[r²SCAN+rVV10] Bi2InHf in R-3m: formation enthalpy = -0.04 eV per atom